Simulation summary

According to r²SCAN, Sr3BiMnFeTa2O12 (Cc) has a maximal altermagnetic spin-splitting energy of 0.14 eV, a mean altermagnetic spin-splitting energy ⟨ΔE⟩ of 0.037 eV and an energy of the lowest non-altermagnetic order relative to the lowest altermagnetic order of 12.9 meV per magnetic atom. According to r²SCAN+U+rVV10, CuO (cupric oxide) (Pbcm) has a maximal altermagnetic spin-splitting energy of 0.11 eV, a mean altermagnetic spin-splitting energy ⟨ΔE⟩ of 0.015 eV and an energy of the lowest non-altermagnetic order relative to the lowest altermagnetic order of 5.6 meV per magnetic atom.